Simulation summary

DFT (r2SCAN) run on NaLiUS3 (P21/m) finished: E above hull = 38 meV atom⁻¹, cohesive energy Ec = 4.50 eV atom⁻¹, density = 4.57 g cm⁻³, DFT+SOC formation energy = -1.671 eV atom⁻¹